Computed values

Calculations on the (100) surface of NiGaGe in F-43m (no spin) with r2SCAN yield a work function of 4.47 eV.

With r2SCAN, we obtain for the (015) surface of CoNi2 in Immm a work function of 4.71 eV.

Calculations on the (001) surface of Ba3Ca4 in I4/mmm (15.5 Å film) with PBEsol yield a work function of 2.32 eV.

With HSE06, we obtain for C4HfNb2V (100) in I4/mmm (8.9 Å film) (remark: doubtful) a work function of 3.56 eV.

With r2SCAN, we obtain for B5Nb5Ni2 (011) in Cmcm (no spin) a work function of 4.16 eV.

Calculations on AsCo2Ge (10-1) in P21/c (no spin) with PBEsol yield a work function of 4.95 eV.

Calculations on the (110) surface of Fr2Ni3Te4 in Fmmm (8.6 Å film) with BEEF-vdW yield a work function of 3.49 eV.

Calculations on the (130) surface of epsilon-Cu3Sn in Cmcm (ending in Cu (out of Cu3Sn) over half a plane of Cu2Sn2, half a plane of Cu, 2 Cu (out of Cu3Sn), CuSn2 (out of Cu2Sn2) and Cu3Sn) with r2SCAN yield a work function of 4.45 eV.

With r2SCAN, we obtain for A15 Cr3Ir (211) a work function of 4.27 eV.

Calculations on Au3GeSr (201) in P4/nmm (Ge-terminated, with Au beneath) with r2SCAN yield a work function of 3.77 eV.

With r2SCAN, we obtain for CoV3 (100) in Pm-3n (V-terminated, with V2Co beneath) a work function of 3.95 eV.

With r2SCAN, we obtain for the (01-15) surface of Lu3HfN4 in R-3m a work function of 2.45 eV.

Calculations on the (107) surface of NiPd2Pt2 in I4/mmm with r2SCAN yield a work function of 5.09 eV.

With r2SCAN, we obtain for InSbTa6 (211) in Pm-3 a work function of 4.01 eV.

Calculations on Ni3Pt (11-20) in R-3m (5.2 Å film) with HSE06 (remark: doubtful) yield a work function of 4.28 eV.

With r2SCAN, we obtain for CuIrS4Si (101) in Imma (Cu-terminated, with 3 S beneath) a work function of 6.05 eV.

Calculations on Mn2Si2U (101) in I4/mmm (U-terminated, with Mn beneath) with r2SCAN yield a work function of 2.68 eV.

Calculations on As4CaCo4La (101) in P4/mmm (14.8 Å film) with PBEsol yield a work function of 4.51 eV.

Calculations on the (111) surface of B19 MoRh in Pmma with r2SCAN yield a work function of 4.67 eV.

Calculations on rock-salt scandium arsenide (100) in Fm-3m with r2SCAN+rVV10 yield a work function of 4.39 eV.

With r2SCAN, we obtain for MoNb2Ti3 (012) in P21/m a work function of 4.20 eV.

With r2SCAN, we obtain for TiNiSi-type GeMnNi (100) (Mn-terminated, with Ni beneath) a work function of 4.07 eV.

Calculations on Al2La3Ni4 (001) in C2/m (La-terminated, with Ni beneath) with r2SCAN yield a work function of 2.26 eV.

Calculations on GePt2Y (11-20) in P63/mmc (10.8 Å film) with PBEsol yield a work function of 4.11 eV.

Calculations on a (010) film of TiCoAl4 (about 10 Å thick (on the ordered crystal's own axes), with Si for the outermost Al) with r2SCAN yield a work function of 4.49 eV.

Calculations on L12 CuNi3 (100) (terminated by 2 Ni, with NiCu beneath) with r2SCAN yield a work function of 4.90 eV.

With PBEsol, we obtain for CaSrTl (112) in Pnma a work function of 2.97 eV.

Calculations on a thin (110)-oriented layer of In4MgSr5 (about 9 Å thick, with Ga for the outermost In) with HSE06 yield a work function of 3.06 eV.

With r2SCAN, we obtain for CoGeLa (001) in P4/nmm a work function of 1.93 eV.

Calculations on Al2C3Nb5 (01-12) in R-3m with r2SCAN+rVV10 yield a work function of 4.06 eV.

Calculations on AuPd2Sc4Zn (0001) in R-3m (Sc-terminated, with Pd beneath) with r2SCAN yield a work function of 2.76 eV.

Calculations on CoRhTa4 (101) in P4/mcc (7.8 Å film) with r2SCAN yield a work function of 4.32 eV.